Computed values

| formula | symmetry | theory | volume of the conventional unit cell (6 atoms) [Å³] | volume per atom [Å³] |
|---|---|---|---|---|
| ZnLiLa2Si2 | No. 187 | PBEsol | 130.5 | 21.74 |